Calculations on monoclinic Sc2NiPdSb2 in Pm, no. 6 with r²SCAN yield a m*_DOS (electrons) of 0.95 mₑ, a conduction band effective density of states N_c at room temperature of 2.3e+19 cm^-3, an E_CB2 − E_CB1 of 0.14 eV, a valence-band hole effective mass of 0.40 mₑ, a hole DOS effective mass of 0.72 mₑ and an effective density of states in the valence band at room temperature of 1.5e+19 cm^-3.
Calculations on triclinic C12H9ClN2O4 in P-1, no. 2 with r²SCAN+rVV10 yield a m*_DOS (electrons) of 5.2 mₑ, a conduction band effective density of states N_c at room temperature of 3e+20 cm^-3, an E_CB2 − E_CB1 of 0.06 eV, a valence-band hole effective mass of 6.2 mₑ, a hole DOS effective mass of 5.1 mₑ and an effective density of states in the valence band at room temperature of 2.9e+20 cm^-3.
With r²SCAN+rVV10, we obtain for orthorhombic Ag(HF2)F2 in Cmcm, no. 63 a m*_DOS (electrons) of 16 mₑ, a conduction band effective density of states N_c at room temperature of 1.5e+21 cm^-3, an E_CB2 − E_CB1 of 0.00 eV, a valence-band hole effective mass of 3.3 mₑ, a hole DOS effective mass of 12 mₑ and an effective density of states in the valence band at room temperature of 1e+21 cm^-3.
Calculations on β-Cu2P2O7 in C2/m with r²SCAN yield a m*_DOS (electrons) of 13 mₑ, a conduction band effective density of states N_c at room temperature of 1.1e+21 cm^-3, an energy distance to the next-lowest conduction band with the same spin orientation of 0.00 eV, a valence-band hole effective mass of 6.5 mₑ, a hole DOS effective mass of 11 mₑ and an effective density of states in the valence band at room temperature of 9.2e+20 cm^-3.
With r²SCAN+rVV10, we obtain for monoclinic K2HgTeSe in P21/m, no. 11 a m*_DOS (electrons) of 0.60 mₑ, a conduction band effective density of states N_c at room temperature of 1.2e+19 cm^-3, an E_CB2 − E_CB1 of 0.71 eV, a valence-band hole effective mass of 0.64 mₑ, a hole DOS effective mass of 1.2 mₑ and an effective density of states in the valence band at room temperature of 3.3e+19 cm^-3.
Calculations on tetragonal CuGaCrO4 in P4122, no. 91 with r²SCAN+U yield a m*_DOS (electrons) of 7.7 mₑ, a conduction band effective density of states N_c at room temperature of 5.4e+20 cm^-3, an energy distance to the next-lowest conduction band with the same spin orientation of 0.00 eV, an energy of the opposite-spin conduction band minimum above the CBM of 2.64 eV, a valence-band hole effective mass of 5.2 mₑ and a hole DOS effective mass of 7.7 mₑ.
Calculations on monoclinic C8H10Cu2F4N4O2 in P21/c, no. 14 with r²SCAN+rVV10 yield a m*_DOS (electrons) of 8.7 mₑ, a conduction band effective density of states N_c at room temperature of 6.4e+20 cm^-3, an energy distance to the next-lowest conduction band with the same spin orientation of 0.00 eV, a valence-band hole effective mass of 6.9 mₑ, a hole DOS effective mass of 11 mₑ and an effective density of states in the valence band at room temperature of 8.8e+20 cm^-3.
Calculations on monoclinic LiCeO2 in P21/c, no. 14 with r²SCAN+U yield a m*_DOS (electrons) of 2.5 mₑ, a conduction band effective density of states N_c at room temperature of 9.8e+19 cm^-3, an energy distance to the next-lowest conduction band with the same spin orientation of 0.00 eV, an energy of the opposite-spin conduction band minimum above the CBM of 0.30 eV, a valence-band hole effective mass of 42 mₑ and a hole DOS effective mass of 25 mₑ.
Calculations on monoclinic AuInS in P21/c, no. 14 with r²SCAN yield a m*_DOS (electrons) of 1.3 mₑ, a conduction band effective density of states N_c at room temperature of 3.9e+19 cm^-3, an E_CB2 − E_CB1 of 0.12 eV, a valence-band hole effective mass of 0.41 mₑ, a hole DOS effective mass of 1.0 mₑ and an effective density of states in the valence band at room temperature of 2.5e+19 cm^-3.
With r²SCAN+rVV10, we obtain for TlPSe2S in Immm a m*_DOS (electrons) of 2.4 mₑ, a conduction band effective density of states N_c at room temperature of 9.6e+19 cm^-3, an E_CB2 − E_CB1 of 0.33 eV, a valence-band hole effective mass of 1.0 mₑ, a hole DOS effective mass of 3.3 mₑ and an effective density of states in the valence band at room temperature of 1.5e+20 cm^-3.
With r²SCAN+rVV10, we obtain for C12H10Br4Hg2N4 in P-1 a m*_DOS (electrons) of 4.6 mₑ, a conduction band effective density of states N_c at room temperature of 2.4e+20 cm^-3, an E_CB2 − E_CB1 of 0.90 eV, a valence-band hole effective mass of 4.0 mₑ, a hole DOS effective mass of 5.6 mₑ and an effective density of states in the valence band at room temperature of 3.4e+20 cm^-3.
Calculations on PbCuF6 in P-1 with r²SCAN yield a m*_DOS (electrons) of 1.7 mₑ, a conduction band effective density of states N_c at room temperature of 5.3e+19 cm^-3, an energy distance to the next-lowest conduction band with the same spin orientation of 1.75 eV, an energy of the opposite-spin conduction band minimum above the CBM of 0.18 eV, a valence-band hole effective mass of 5.2 mₑ and a hole DOS effective mass of 4.2 mₑ.